When a H_{i} center in cubic CoFe7 [Im-3m, #229] is calculated with r²SCAN, the H binding energy (one added atom) is -0.15 eV, the effective volume of one added hydrogen atom is 2.4 Å³, the change in the cell's net magnetic moment due to a single hydrogen interstitial is -0.43 μ_B and the decrease in total magnetic moment on adding one H atom is 0.43 μ_B.